{"formula": "PdAlO2", "sg": "R-3m", "xc": "r2SCAN", "optical transmission window width above the lowest-energy plasmon [eV]": 0.32, "hyperbolic window width ΔE [eV]": 1.04, "C*": 6, "L* value": 61, "red–green coordinate a*": 5, "CIELAB b*": -1}